DFT results

Crystal	Symmetry	System	Theory	Result
ordered SbSeBr₀.₅Cl₀.₅	No. 156	-	r²SCAN+rVV10 shifted to the HSE06 gap	static index of refraction (electronic only) 3.07; optical permittivity ε_opt 9.44; index of refraction at 589 nm 3.70; long-wavelength Δn 0.263; Δn(589 nm) 0.638; direct absorption edge (α = 1 μm⁻¹) 1.47 eV
IrNiSrZn	No. 160	-	DFT (r2SCAN)	absorption cross section per particle volume (C_abs/V) for a small sphere immersed in water, 400 to 700 nm 16 μm²/μm³; absorption cross section per particle volume (C_abs/V) for a small sphere immersed in water, 700 to 1350 nm 4.7 μm²/μm³
YGaS3	Ama2	-	DFT (r2SCAN)	n (E ∥ a) 2.338; refractive index for light polarized along the b axis 2.038; refractive index nc (E ∥ c) 2.332
AlRhS₆Sc₂	No. 148	-	vdW-DF2	formation energy from the elements -1.4 eV atom⁻¹
Ag₂La₂Sn	No. 71	-	DFT (r2SCAN)	electric field gradient Vzz at La -4.77 ×10²¹ V/m²; EFG asymmetry parameter η at the La site 0.11; magnitude of the La quadrupole coupling constant 23.8 MHz; La NQR frequency ν_NQR (highest line) 5.09 MHz; electric field gradient Vzz at Ag 8.21 ×10²¹ V/m²; EFG asymmetry parameter η at the Ag site 0.34
barium tetragermanate	No. 150	at 300 K	DFT (r2SCAN)	κ_lat (a axis) 2.0 W m⁻¹ K⁻¹; b-direction phonon thermal conductivity kph 2.0 W m⁻¹ K⁻¹; lattice thermal conductivity κl in the c direction 6.1 W m⁻¹ K⁻¹
Sr3Hf2O7	Cmc21	(100) surface	the study of adsorption in HSE06+D4 (starting from r²SCAN's structures)	energy of adsorption of fluorine from D4-corrected HSE06 0.709 eV
Na₃SbTe₃	No. 198	-	r²SCAN+rVV10	ρ 4.40 g cm⁻³; energy relative to competing phases 9 meV atom⁻¹; cohesive energy (E_coh) 2.73 eV atom⁻¹
PdSiZr	No. 62	-	DFT (r2SCAN)	formation energy from the elements -1.0 eV atom⁻¹
BaInPdSn	No. 160	-	DFT (r2SCAN)	density of states at the Fermi level with spin-orbit coupling 0.50 per eV per atom
O₃Rb₃Sc	No. 12	-	r²SCAN shifted to the HSE06 gap	static index of refraction (electronic only) 1.70; optical permittivity ε_opt 2.89; index of refraction at 589 nm 1.73; long-wavelength Δn 0.057; Δn(589 nm) 0.060; Abbe number Vd 34
Ni6InTe2	I4mm	-	DFT (r2SCAN)	density of states at the Fermi level with spin-orbit coupling 0.53 per eV per atom
gallium monosulfide	No. 187	-	r²SCAN+rVV10 and r²SCAN	hole–LO-phonon Fröhlich coupling αh 0.751; hole-polaron binding energy Eb 33 meV; polaron mass for holes 0.63 mₑ; effective longitudinal optical phonon frequency 43 meV
CMo₂N₃Zr₂	No. 44	-	SevenNet-l3i5 (machine-learned potential)	cell volume per atom 12 Å3/atom
barium zirconium oxide	No. 140	Zr 3d core level, reference: zirconium, in space group 194	DFT (r2SCAN)	binding energy with respect to the top of the valence band 179.17 eV; core-electron binding energy shift (ΔCEBE) 0.37 eV; initial-state contribution to the core-level shift -1.86 eV; screening correction to the initial-state core-level shift 2.24 eV
AlPtRhTi	No. 119	-	DFT (r2SCAN)	formation energy from the elements -1.1 eV atom⁻¹